With vdW-DF3-opt2, we obtain for H₄B₂O₄ (P2₁/c) a unit cell volume (40 atoms) of 344.8 Å³.
Calculations on HfPdCu (I4mm) with optPBE-vdW yield a volume of the unit cell (Z = 2) of 98.26 Å³ and a volume per atom of 16.38 Å³.
Calculations on NiPd₂PtSi₄ (Pm) with DFT (LDA) yield a volume of the conventional unit cell of 110.3 Å³ and a number of atoms in the cell of 8.
Calculations on SnSb₄Te₇ (P-3m1) with r2SCAN+rVV10 yield a cell volume V of 393.0 Å³ and a number of formula units Z of 1.
Calculations on AlMoNb₂Zr₂ (Amm2) with DFT-r2SCAN yield a unit-cell volume of 455.5 Å³, a number of formula units Z of 4 and a volume per atom of 18.98 Å³.
Calculations on InPtMg₂ (P6₃/mmc) with DFT-r2SCAN yield a unit cell volume of 156.6 Å³, a number of atoms in the cell of 8 and a volume per atom of 19.58 Å³.
Calculations on Zr2Rh (I4/mcm) with DFT-PBEsol yield a unit cell volume (Z = 4) of 230.3 Å³.
Calculations on Ag2Sb (Fm-3m) with AM05 yield a volume of the conventional unit cell of 274.5 Å³, a number of atoms in the cell of 12 and a volume per atom of 22.88 Å³.